First-principles data

hybrid DFT (HSE06) run on TiNi5Sb in P4/mmm finished: lowest optical phonon at the zone centre (negative if imaginary) = 123.8 cm⁻¹
r²SCAN+rVV10 shifted to the HSE06 gap run on HgZr2Br4 in C2/m, #12 finished: onset of direct absorption at 10 per μm = 1.35 eV, efficiency of an ideal solar cell 0.5 μm thick by direct absorption = 27.9 %
hybrid DFT (HSE06) run on Ge3O4, slab cut parallel to the (010) plane, about 12 Å thick, with S for the outermost O finished: theoretical smallest direct gap = 2.331 eV
DFT (r2SCAN) run on Mg2HfZn9 in R-3m, #166 finished: absorption of a small sphere in water (400 to 700 nm) = 9.6 μm²/μm³, absorption of a small sphere in water (700 to 1350 nm) = 4.0 μm²/μm³
r²SCAN+rVV10 with HSE06 band edges run on Sr2TbAlSe5 in Cmc2_1, #36, V_Al center (remark: further charges may be stable) finished: zero phonon line (electron capture at charge -2) = 0.58 eV, relaxation energy (electron capture at charge -2) = 0.39 eV, mean phonon energy (electron capture at charge -2) = 17 meV, lower bound on the Huang Rhys factor (electron capture at charge -2) = 22.7, classical barrier to nonradiative capture (electron capture at charge -2) = 0.02 eV
DFT (r2SCAN) run on GaSb-I, (Si_Sb + V_Sb) complex (remark: Si_Sb–v_Sb can rearrange into a lower defect) finished: metastable transition level above valence band (+2/+1) = -0.02 eV, metastable transition level above valence band (0/-1) = 0.42 eV
HSE06 with spin–orbit coupling run on Sb3AsS6 in Pmc2_1, #26, holes in the valence band finished: Seebeck coefficient at 900 K (doping 1e+18 per cm³) = 740 μV/K, Seebeck coefficient at 900 K (doping 1e+19 per cm³) = 546 μV/K, Seebeck coefficient at 900 K (doping 1e+20 per cm³) = 349 μV/K, Seebeck coefficient at 900 K (doping 1e+21 per cm³) = 163 μV/K
DFT (r2SCAN) run on Li2CuTaS4 in Pmn2_1, #31 finished: theoretical least direct gap = 1.91 eV, theoretical band gap with spin-orbit coupling = 1.87 eV
DFT (r2SCAN) run on SrRh2IrGa4 in R-3m, #166 finished: absorption of a small sphere in water (400 to 700 nm) = 19 μm²/μm³, absorption of a small sphere in water (700 to 1350 nm) = 6.0 μm²/μm³
DFT (r2SCAN) run on TaPd3Au4 in C2/m, #12 finished: electrons per atom (filled shells, Ta 5d) = 3.8, band centre from the Fermi level (filled shells, Ta 5d) = -3.32 eV, electrons per atom (filled shells, Pd 4d) = 9.3, band centre from the Fermi level (filled shells, Pd 4d) = -2.97 eV, electrons per atom (filled shells, Au 5d) = 9.6, band centre from the Fermi level (filled shells, Au 5d) = -4.82 eV
PBEsol+DMFT run on WVGe in P4/nmm, #129 finished: largest lasting moment of a d shell in the paramagnet = 0.151 μB, largest instantaneous moment of a d shell = 1.805 μB, mass enhancement of the quasiparticles = 1.113
vdW-DF-cx run on NbCd3 in Pm-3m, #221 finished: density of states within about 0.4 eV of the Fermi level = 0.481 states/eV per atom
PET-OMat-S (machine-learned potential) run on Pd3Ga2B in Pmm2, #25 finished: lowest optical phonon at the zone centre (negative if imaginary) = 53.23 cm⁻¹
r²SCAN+U run on MnPdO4 in P21/c finished: energy above hull = 22 meV/atom, density = 6.33 g/cm³
DFT (r2SCAN) run on Ca2PdCu3Sb4 in P-4m2 finished: unscreened plasma energy of free electrons = 4.11 eV, least unscreened plasma energy over polarisations = 3.43 eV, lowest plasmon = 13.86 eV, sunlight absorbed by an opaque piece = 43 %, daylight through a 10 nm film = 34 %, width of hyperbolic range = 0.30 eV
DFT (r2SCAN) run on Sr2Al3Si in Pmm2 finished: colour CIELAB (L*) = 73, colour CIELAB (a*) = 1, colour CIELAB (b*) = 4, colour CIELAB (C*) = 4
r²SCAN+rVV10 run on perovskite CaZrS3, (121) surface finished: surface energy = 0.84 J/m²
hybrid DFT (HSE06) run on SrO in P6_3/mmc, #194, +1% biaxial strain in the (11-20) plane finished: theoretical smallest direct gap = 4.465 eV, median energy of the optical transitions = 10.40 eV, energy relative to the unstrained cell = 1.879 meV/atom, mean in-plane stress, positive in tension = 1.933 GPa [lab value: unstrained SrO (NaCl type, Fm-3m): smallest direct gap 5.79 eV (single crystal, 2 K, direct gap at X point)]
r²SCAN+rVV10 run on TlCuPuSe2S in P2_1/m, #11 finished: volume = 26.0 Å³ per atom
DFT (r2SCAN) run on kesterite Cu2MgSnSe4 finished: nearest neighbours (Cu–Se) = 2.42 Å, nearest neighbours (Mg–Se) = 2.57 Å, nearest neighbours (Sn–Se) = 2.58 Å
DFT (r2SCAN) run on CsGaGeO4 in P63 finished: energy of formation = -2.00 eV per atom
r²SCAN+rVV10 run on K3Y3ZrTe8 in R-3m, #166 finished: theoretical least direct gap with spin-orbit coupling = 0.73 eV
DFT-PBEsol run on NbVMo2 in Fm-3m, neutral V-on-Nb antisite, 32-atom cell finished: density of states within about 0.4 eV of the Fermi level = 0.749 states/eV per atom
r²SCAN with HSE06 band edges run on chalcopyrite BeSnAs2 in I-42d, Be vacancy, in the growth that favours it most finished: formation energy with Fermi level at valence band top (charge +3) = 2.58 eV, formation energy with Fermi level at valence band top (charge +2) = 1.73 eV, formation energy with Fermi level at valence band top (charge +1) = 1.76 eV, formation energy with Fermi level at valence band top (charge 0) = 1.84 eV, formation energy with Fermi level at valence band top (charge -1) = 2.16 eV, formation energy with Fermi level at valence band top (charge -2) = 2.73 eV